First-principles data

At the r2SCAN+D3(BJ) level, rhombohedral HfSe6Sn2 (R-3) (+2.4% uniaxial deformation along [11-20]) shows a lowest ω_opt(Γ) (< 0 if imaginary) of 27.40 cm⁻¹.
According to r2SCAN+U shifted to the HSE06 gap, La4FeGa3O12 (P-1) has a refractive index (589 nm, 12° from c) of 2.13, an index of refraction at 11° to the b-axis for a wavelength of 589 nm of 2.14 and a na(589 nm) of 2.16.
According to r2SCAN+rVV10 with HSE06 band edges, a Ni (001)/rock salt-structured KCl (001) stack has an n-type Schottky barrier height of 2.59 eV.
According to r2SCAN+rVV10, Cs2RhOCl5 (Cmcm) has a compression modulus of 19 GPa.
According to hybrid DFT (HSE06), monoclinic Cd2O5U (C2/c) has a calculated lowest direct bandgap of 3.91 eV, a calculated electronic band gap Eg with SOC included of 3.62 eV and a calculated smallest direct gap including spin–orbit coupling (SOC) of 3.62 eV.
According to DFT (r2SCAN), trigonal O6ScTeY (P-31c) has a vibrational Helmholtz free energy at 50 K of 71 meV/atom, a vibrational Helmholtz free energy at 100 K of 70 meV/atom, a vibrational Helmholtz free energy at 200 K of 62 meV/atom, a vibrational Helmholtz free energy at 298 K of 47 meV/atom, a vibrational Helmholtz free energy at 600 K of -33 meV/atom and a vibrational Helmholtz free energy at 1000 K of -194 meV/atom.
According to r2SCAN+rVV10, triclinic Cl2F3Os (P-1) has an E_coh with spin-orbit coupling of 3.66 eV per atom.
At the DFT (r2SCAN) level, tetragonal Cu4In2MgSc (P4/mmm) (remark: metallic, and in good metals electrons carry most of the heat) shows a Pugh's ductility index (B/G) of 2.23, a longitudinal sound velocity vL of 4.69 km/s, a S-wave velocity VS of 2.48 km/s, an average sound velocity of 2.77 km/s, a θD of 328 K and a theoretical minimum κL of 0.85 W/mK.